With r2SCAN+rVV10, we obtain for hexagonal BaNiO₃(101̄0) deposited on hexagonal MoS₂(0001) a work of separation of 0.362 J/m², a shortest distance across of 3.40 Å and an interface dipole of -0.659 eV.
Calculations on Pt₅In₃ (Cmmm) with DFT (r2SCAN) yield an absorption of a small sphere in water (400 to 700 nm) of 16 μm²/μm³ and an absorption of a small sphere in water (700 to 1350 nm) of 4.6 μm²/μm³.
With DFT (r2SCAN), we obtain for Pd₃Pt₂Au (P4/mmm) a mean field temperature of 246 K, a Curie Weiss temperature of 241 K and a magnon bandwidth of 516 meV.
With r2SCAN+rVV10, we obtain for Rb₃InS₃ (C2/m) (at T = 300 K) a lattice thermal conductivity of 0.70 W/(m K), an isotopically pure lattice thermal conductivity of 0.70 W/(m K), a lattice thermal conductivity in 100 nm grains of 0.58 W/(m K), a lattice thermal diffusivity of 0.59 mm²/s, an isochoric heat capacity of 1.19 MJ/(m³ K) and a heat capacity weighted anharmonic linewidth percent of frequency of 6.0.
With r2SCAN+D3(BJ)-ATM, we obtain for ordered HgS₀.₇₅Te₀.₂₅ (Amm2) an energy of formation of -0.21 eV per atom.
With SCAN, we obtain for TaGa₂Al (I4̄m2) an energy of formation of -0.31 eV per atom.
Calculations on Ba3Fe2Ge4O14 (C2) with r2SCAN+U yield an elastic constant (C46) of -7.3 GPa.
Calculations on CaMg₃Ni₂ (P6/mmm) with DFT (r2SCAN) yield a field gradient Vzz (Ni) of -1.85 ×10²¹ V/m², a field gradient's asymmetry (Ni) of 0.31, a quadrupole coupling size (Ni) of 7.25 MHz and a highest NQR line (Ni) of 3.68 MHz.
Calculations on N on O's site in Zn2TiO4 (P4322) (site 8d at 0.02 0.26 0.25) with r2SCAN with HSE06 band edges yield a zero phonon line (electron capture at charge 0) of 2.57 eV, a relaxation energy (electron capture at charge 0) of 0.94 eV, a mean phonon energy (electron capture at charge 0) of 61 meV, a lower bound on the Huang Rhys factor (electron capture at charge 0) of 15.5, a classical barrier to nonradiative capture (electron capture at charge 0) of 0.71 eV and an emission peak if radiative (electron capture at charge 0) of 1.63 eV.
With r2SCAN+rVV10, we obtain for Rb2Ni3Se4 (Fmmm) a theoretical band gap of 0.66 eV.
Calculations on a tin-on-gallium substitution (SnGa) in GaAs with hybrid DFT (HSE06) yield a net spin moment (charge +1) of 0 μB.
With r2SCAN+U+rVV10, we obtain for TlAgFe2Cl8 (R-3) an energy above hull of 8 meV/atom, a density of 3.84 g/cm³ and a formation energy with spin-orbit coupling of -0.989 eV/atom.